Compound; Symmetry; Functional; Result
ScInAl2O6; R3; SevenNet-0 (machine-learned potential); "conventional cell volume (hexagonal axes) 309.5 Å³; number of atoms in the cell 30"
LaPt4Zn; Cmmm; DFT (r2SCAN); "conventional cell volume 219.5 Å³; number of atoms in the cell 12; volume per atom 18.29 Å³"